Computed values

* ZnAlF5·2H2O in #74: r2SCAN shifted to the HSE06 gap refractive index along the a axis at 589 nm 1.45, refractive index along the b axis at 589 nm 1.41, n (E ∥ c, λ = 589 nm) 1.43